r2SCAN meta-GGA predicts that Hf3O3N2 (space group Cmcm) has a shear modulus of 83.0 GPa, a Young's modulus of 218 GPa, a Poisson ratio of 0.31, a density of 9.10 g/cm³, a hydrostatic bulk modulus of 194 GPa and a universal anisotropy index of 0.88.
r2SCAN meta-GGA gives Pt2Al3Si (space group R3m) a shear modulus of 36 GPa and a Young's modulus of 101 GPa.
r2SCAN+U gives Zn2MnSiO4(OH)2 (space group P21/c) a shear modulus of 37.2 GPa, a Young's modulus of 97.5 GPa, a Poisson ratio of 0.31, a density of 4.09 g/cm³, a hydrostatic bulk modulus of 80.8 GPa and a universal anisotropy index of 0.39. In experiments on it, the density is 3.9 g/cm³ (hodgkinsonite).
r2SCAN meta-GGA gives Al₈Pd₃La₃ (space group C2/m) a shear modulus of 43.5 GPa, a Young's modulus of 112 GPa, a Poisson ratio of 0.29, a density of 5.66 g/cm³, a hydrostatic bulk modulus of 89.0 GPa and a universal anisotropy index of 0.90.
r2SCAN meta-GGA predicts that InAgCuMg (space group F4̄3m) has a shear modulus of 31.6 GPa, a Young's modulus of 84.4 GPa, a Poisson ratio of 0.34, a density of 7.48 g/cm³, a hydrostatic bulk modulus of 86.4 GPa and a universal anisotropy index of 4.2.
r2SCAN meta-GGA predicts that Sn₄Hf₅ (space group P6₃/mcm) has a shear modulus of 70 GPa and a Young's modulus of 175 GPa.
r2SCAN meta-GGA gives La₃Ca₂ (space group R3̄m) a shear modulus of 12.8 GPa, a Young's modulus of 31.8 GPa, a Poisson ratio of 0.24, a density of 4.10 g/cm³, a hydrostatic bulk modulus of 20.7 GPa and a universal anisotropy index of 1.8.
r2SCAN meta-GGA predicts that C14 Co₂Mg has a shear modulus of 56 GPa and a Young's modulus of 146 GPa.
r2SCAN+rVV10 predicts that AuAgTeSe₃ (space group P2₁/m) has a shear modulus of 17 GPa and a Young's modulus of 43 GPa.
r2SCAN meta-GGA predicts that Be₈Ni₄Co (space group C2/m) has a shear modulus of 129 GPa and a Young's modulus of 312 GPa.
r2SCAN meta-GGA gives Au₂RhY₅ (space group Pbam) a shear modulus of 22.0 GPa, a Young's modulus of 60.0 GPa, a Poisson ratio of 0.36, a density of 7.74 g/cm³, a hydrostatic bulk modulus of 70.2 GPa and a universal anisotropy index of 0.73.
r2SCAN meta-GGA predicts that Zn₃CuTi₂ (space group Pmm2) has a shear modulus of 73.3 GPa, a Young's modulus of 183 GPa, a Poisson ratio of 0.25, a density of 6.76 g/cm³, a hydrostatic bulk modulus of 120 GPa and a universal anisotropy index of 0.22.
r2SCAN meta-GGA predicts that spinel Rh₂NiS₄ has a shear modulus of 42.7 GPa, a Young's modulus of 113 GPa, a Poisson ratio of 0.32, a density of 5.75 g/cm³, a hydrostatic bulk modulus of 106 GPa and a universal anisotropy index of 0.00.
r2SCAN meta-GGA gives In₃Rh₄Fe (space group P4/mmm) a shear modulus of 71.1 GPa, a Young's modulus of 189 GPa, a Poisson ratio of 0.33, a density of 10.7 g/cm³, a hydrostatic bulk modulus of 181 GPa and a universal anisotropy index of 0.82.
r2SCAN+rVV10 predicts that BaRhAs (space group P213) has a shear modulus of 24.6 GPa, a Young's modulus of 67.0 GPa, a Poisson ratio of 0.36, a density of 7.09 g/cm³, a hydrostatic bulk modulus of 80.5 GPa and a universal anisotropy index of 0.42.
r2SCAN meta-GGA predicts that ZnPd₄Y₅ (space group P4/mmm) has a shear modulus of 32.3 GPa, a Young's modulus of 86.5 GPa, a Poisson ratio of 0.34, a density of 7.18 g/cm³, a hydrostatic bulk modulus of 88.4 GPa and a universal anisotropy index of 0.02.
r2SCAN+U predicts that ScFeMgO₄ (space group R3m) has a shear modulus of 69 GPa and a Young's modulus of 182 GPa.
r2SCAN meta-GGA gives Sn₃Pt₂PdLa₂Ca (space group Amm2) a shear modulus of 43.7 GPa, a Young's modulus of 113 GPa, a Poisson ratio of 0.29, a density of 9.26 g/cm³, a hydrostatic bulk modulus of 91.5 GPa and a universal anisotropy index of 0.11.
r2SCAN+rVV10 gives ZrHg₃Se₂Br₆ (space group P2₁/c) a shear modulus of 10 GPa and a Young's modulus of 27 GPa.
r2SCAN meta-GGA predicts that double perovskite barium yttrium tantalate (space group Fm3̄m) has a shear modulus of 88 GPa and a Young's modulus of 221 GPa.
r2SCAN meta-GGA predicts that Rh₃Mn₃MgP₄ (space group P6̄m2) has a shear modulus of 72.8 GPa, a Young's modulus of 186 GPa, a Poisson ratio of 0.28, a density of 6.80 g/cm³, a hydrostatic bulk modulus of 141 GPa and a universal anisotropy index of 0.13.
r2SCAN+U gives MnGaRuO6 (space group P42nm) a shear modulus of 101 GPa, a Young's modulus of 264 GPa, a Poisson ratio of 0.31, a density of 5.96 g/cm³, a hydrostatic bulk modulus of 229 GPa and a universal anisotropy index of 3.2.
r2SCAN meta-GGA gives CsMn2P2 (space group I4/mmm) a shear modulus of 23 GPa and a Young's modulus of 56 GPa.
r2SCAN meta-GGA gives PdRhLa (space group Imma) a shear modulus of 34.8 GPa, a Young's modulus of 96.0 GPa, a Poisson ratio of 0.38, a density of 10 g/cm³, a hydrostatic bulk modulus of 131 GPa and a universal anisotropy index of 0.82.